DFT results

Tl2ZrI2Br4 [C2/m]; r²SCAN+rVV10; unit cell volume (18 atoms) 619.7 Å³
Co(CH<sub>4</sub>N<sub>2</sub>S)<sub>2</sub>(SCN)<sub>2</sub> [P-1]; r²SCAN+rVV10; unit cell volume 270.2 Å³; number of atoms in the cell 23
LaH<sub>2</sub>Cl [R-3m]; r²SCAN+D3(BJ); unit-cell volume (hexagonal axes, 24 atoms) 412.0 Å³
AlB2-type niobium diboride; PBEsol; unit cell volume 27.29 Å³; number of formula units Z 1; volume per atom 9.098 Å³